| compound | space group | case | functional | remark | result | experiment |
|---|---|---|---|---|---|---|
| Mg2V3O8 | C2/m | - | r2SCAN+U and HSE06 | - | ε$_∞$ 4.56; ε$_0$ − ε$_∞$ 19.1; refractive index n 2.14; birefringence Δn 0.441; normal-incidence reflectivity from ε$_∞$ 0.131; α$_{el}$ 17.7 Å³ per formula unit | - |
| C$_{16}$H$_{14}$N$_2$OS$_2$ | C2 | - | r2SCAN+rVV10 shifted to the HSE06 gap | - | absorption threshold for vertical transitions at α = 1 μm⁻¹ 2.75 eV; calculated absorption edge offset above E$_g$ 0.03 eV; absorption threshold for vertical transitions at α = 10 μm⁻¹ 2.77 eV; absorption coefficient at 589 nm from direct transitions 0.00 per μm; ideal solar cell efficiency η (thickness L = 0.5 μm, direct absorption) 6.7 % | - |
| SiO$_2$ | I4/mmm | - | r2SCAN with spin–orbit coupling | - | VB spin splitting 0.00 meV; valence-band spin-splitting coefficient α 0.00 eV Å; energy separation of the spin-split conduction bands 0.00 meV; linear spin-splitting coefficient of the conduction band 0.00 eV Å | - |
| ordered LaSb$_{0.5}$P$_{0.5}$ | P4/mmm | - | DFT-HSE06 | - | calculated band gap including spin-orbit coupling 0.00 eV | - |
| ordered Sn$_3$As$_{3.5}$P$_{0.5}$ (1 0 0) | C2 | - | r2SCAN+rVV10 | - | surface ionization potential 5.1 eV | - |
| Ba3LuB9O18 | P63/m | - | DFT-r2SCAN | - | stiffness matrix element C$_{11}$ 163 GPa; stiffness matrix element C$_{12}$ 54.4 GPa; stiffness matrix element C$_{13}$ 28.2 GPa; stiffness matrix element C$_{33}$ 59.1 GPa; stiffness matrix element C$_{44}$ 19.1 GPa | - |
| Al$_2$CuTi | R3m | - | DFT-r2SCAN | - | electrical resistivity at 300 K 21 uOhm cm | - |
| SrGeO$_3$ | C2/c | - | DFT-r2SCAN | - | rms displacement u$_{rms}$ of O along [100] at T = 298 K 0.103 Å; root-mean-square displacement of oxygen atoms along b at 298 K 0.118 Å; root-mean-square displacement of oxygen along the c axis at 298 K 0.110 Å | - |
| C7H4Cl2N4 | P21/c | - | DFT-HSE06 | - | calculated band gap 4.0 eV | - |
| Zn$_2$Sr$_2$Si | C2/m | - | DFT-r2SCAN | - | R(450 nm) 40 %; R(550 nm) 46 %; R(633 nm) 49 %; R(650 nm) 49 % | - |
| Cd$_3$Pt$_2$Tb$_3$ | P-62m | - | DFT-r2SCAN | - | volumetric mass density 10.85 g/cm³; energy above the convex hull of competing phases -11 meV/atom; Fermi-level density of states 0.59 per eV per atom | - |
| TaB$_3$ | C2/m | - | DFT-r2SCAN | - | R(450 nm) 48 %; R(550 nm) 53 %; R(633 nm) 56 %; R(650 nm) 57 % | - |
| ZnAu$_2$Sb | C2/m | - | DFT-r2SCAN | - | unscreened plasma energy of the conduction electrons 7.59 eV; lowest principal unscreened plasma frequency 6.70 eV; ħω of the lowest plasmon 10.24 eV; plasmonic FOM (−Re ε/Im ε) at 633 nm 1.2; solar absorptance of an opaque sample 21 %; daylight transmission at 10 nm thickness 21 % | - |
| cubic Lu$_2$O$_3$ | - | hydrogen interstitial | DFT-HSE06 | - | transition level (+1/-1) above E$_v$ 3.37 eV; transition level (+1/-1) below E$_c$ 1.99 eV | - |
| Mo$_2$CsScO$_8$ | P-3m1 | - | DFT-PBEsol | - | m$_e$* 1.10 m_0 | - |
| Ti$_2$SrBaO$_6$ (2 0 1) | P4/mmm | - | DFT-r2SCAN | - | E$_{surf}$ 1.2 J/m^2 | - |
| β-SrCN$_2$ | R-3m | - | DFT-PBEsol | - | calculated band gap 3.2 eV | - |
| Ba$_4$GeSiS$_8$ (1 0 0) | Pmc2$_1$ | terminated by S over Ba$_2$GeS$_2$, from the bulk band edges | DFT-HSE06 | - | surface electron affinity 2.7 eV | - |
| CaGeIrO$_5$ | C2/c | - | DFT-r2SCAN | - | magnitude of C$_Q$(Ge) 12.9 MHz; highest Ge NQR frequency 2.14 MHz | - |
| CsRb2CdF5 | Immm | -1.5% biaxial strain in the (100) plane | DFT-r2SCAN | - | strain energy 2.934 meV/atom; average in-plane stress (tensile positive) -1.274 GPa | - |
| PbZrMg$_2$O$_6$ | R3 | - | WC | - | m$_e$* 0.51 m_0 | - |
| PbSnSrRb$_2$Se$_4$ | Cm | - | DFT (LDA) | doubtful: it includes the strain energy of another functional's geometry | formation energy -1.0 eV/atom | - |
| alpha′-FeCo | - | under biaxial strain of -2.4% in the (110) plane | rev-vdW-DF2 | - | net magnetic moment μ 2.2 Bohr magnetons per atom | unstrained FeCo (CsCl type (B2), Pm-3m): saturation moment per atom = 2.35 μB (atomically ordered) |
| Rh$_2$Ta | Cmmm | - | DFT-r2SCAN | - | stiffness matrix element C$_{11}$ 390 GPa; stiffness matrix element C$_{12}$ 203 GPa; stiffness matrix element C$_{13}$ 223 GPa; stiffness matrix element C$_{22}$ 404 GPa; stiffness matrix element C$_{23}$ 192 GPa; stiffness matrix element C$_{33}$ 423 GPa | - |